DFT results

formula; space group; functional; result
tetragonal Ca3Fe4Ge4; I-42m, No. 121; GGA-PBE; "unit cell volume 405.5 Å³; number of atoms in the cell 22"
tetragonal AgIn3Sb2Te2; P-4m2, No. 115; HSE; unit cell volume (Z = 1) 277.4 Å³